{"formula": "rhombohedral Ag₄MgO₆", "sg": "R3̄m", "xc": "r2SCAN", "NN Ag–O separation [Å]": 2.00, "NN Mg–O separation [Å]": 2.09}
{"formula": "TiFeAl2", "sg": "F-43m", "case": "at 600 K", "xc": "r2SCAN", "50% thermal conductivity accumulation frequency at 100 nm grain size [1/cm]": 124, "90% thermal conductivity accumulation frequency at 100 nm grain size [1/cm]": 197}